Calculated properties

The (110) surface of Mo2Si [I4/mcm] (ending in half a plane of Mo over 2 Si and, on the other side, ending in half a plane of Mo over 2 Mo) was studied in DFT-r2SCAN, where its mean surface energy γ equals 2.90 J m-2 and its directionally averaged mean tensile surface stress f equals 2.9 N/m. Within DFT-r2SCAN, Ru3Mo [#187] (at 600 kelvin) is found to have a third- to second-order force ratio F3/F2 in percent at classical thermal displacements of 20, a 100 × τ_4ph⁻¹/τ_total⁻¹ for heat-carrying modes of 20 and an off-diagonal contribution to lattice thermal conductivity in percent of 1.